First-principles data

According to r²SCAN, monoclinic CaAg4MgO4 (C2, #5) has a unit-cell volume of 346.4 Å³ and a number of formula units Z of 2. According to HSE06, FeIn2CrO6 (R3) has a unit-cell volume (hexagonal axes) of 336.9 Å³ and a number of formula units Z of 3.